When KNi2S2 (space group I4/mmm) is calculated with r2SCAN (remark: the magnetic order is undecided), the total magnetic moment per formula unit is 2.82 μ_B.

When CdMnSe2 (space group R3m) is calculated with r2SCAN (remark: not the ground state), the net magnetic moment is 5.0 μB per formula unit.

We ran r2SCAN+rVV10 on GaKTe (space group Cmcm) and found that its net magnetic moment is 0.00 μB/formula unit.

We ran r2SCAN+U on Fe2O14Zn11 (space group R3m) and found that its total magnetic moment per formula unit is 0.00 μ_B.

We ran r2SCAN+rVV10 on AgCl6Cs2Cu (space group Fm-3m) and found that its magnetic moment is 0.00 μB per formula unit.

We ran r2SCAN on Ga3IrY2 (space group Cm) and found that its magnetic moment is 0.00 μB per formula unit.

We ran WC on Al6CoFe2Ru3 (space group Amm2) (remark: another spin order may be lower) and found that its magnetic moment is 2.84 μB/formula unit.

When CaMnO2 (space group P4/mmm) is calculated with PBEsol (remark: not the ground state), the magnetic moment is 3.24 μB per formula unit.

We ran PBE on Co3FeZr2 (space group P6_3/mmc) and found that its magnetic moment is 0.00 μB/formula unit.

We ran HSE06 on BiS6Sc2Y (space group R3) and found that its total magnetic moment is 0.00 μB/formula unit.

We ran optB86b-vdW on Co2MnPd (space group P4mm) (remark: another spin order may be lower) and found that its total spin moment is 7.32 μB/formula unit.

When Co2F7K (space group I4/mmm) is calculated with r2SCAN+U, the magnetic moment is 0.00 μB/formula unit.

When Sr2ZrReO6 (space group I4/m) is calculated with r2SCAN, the magnetic moment is 0.00 μB per formula unit.

When CsHo3Te5 (space group Pnma) is calculated with r2SCAN+rVV10 (remark: 4f moments left out), the total spin moment per formula unit is 0.00 μB.

We ran HSE06 on CoFe2Pt3 (space group P2/m) (remark: another spin order may be lower) and found that its net moment per formula unit is 10.07 μB.

We ran PBEsol on IrNi3 (space group C2/m) and found that its magnetic moment per formula unit is 1.65 μB.